Computed values

[r²SCAN] CaLaNi2 (Amm2): unit cell volume = 178.6 Å³, number of atoms in the cell = 8
[rev-vdW-DF2] YBiTe8 (P4mm): cell volume = 315.2 Å³, number of formula units Z = 1
[GGA-PBEsol] IrGe (No. 62): cell volume (Z = 4) = 123.2 Å³
[GGA-PBE] RbZnVO4 (P63): unit-cell volume (14 atoms) = 253.4 Å³, volume per atom = 18.10 Å³
[GGA-PBEsol] orthorhombic CaVO3 (Pnma): unit cell volume = 208.9 Å³, number of atoms in the cell = 20, volume per atom = 10.44 Å³
[r²SCAN] Rh2TiGa (No. 225): volume of the unit cell (Z = 4) = 224.8 Å³
[HSE06] CsAcS2 (P63/mmc): unit cell volume = 279.6 Å³, number of atoms in the cell = 8
[GGA-PBEsol] Sn6Ge7Pb3 (No. 6): unit-cell volume (16 atoms) = 484.6 Å³, volume per atom = 30.29 Å³
[MACE-MPA-0 (machine-learned potential)] cubic perovskite LaTiO3: cell volume V = 62.01 Å³, number of formula units Z = 1
[r²SCAN] Ti2Si5 (No. 2): unit cell volume (70 atoms) = 1039 Å³
[LDA] MnGeN2 (No. 194): unit cell volume = 80.55 Å³, number of formula units Z = 2
[r2SCAN+rVV10] Zn2Be3O5 (No. 36): unit cell volume = 339.6 Å³, number of formula units Z = 4, volume per atom = 8.490 Å³
[LDA] HgZn4S3Se2 (No. 160): unit cell volume (hexagonal axes) = 629.8 Å³, number of formula units Z = 3, volume per atom = 20.99 Å³
[GGA-PBEsol] ZrFe6Si3Ge3 (P3m1) (remark: not the ground state): conventional cell volume (Z = 1) = 163.7 Å³
[r2SCAN+rVV10] PtTaF6 (No. 12): conventional cell volume = 229.9 Å³, number of formula units Z = 2
[r2SCAN+rVV10] CdZnBeSe3 (No. 20): cell volume = 531.6 Å³, number of atoms in the cell = 24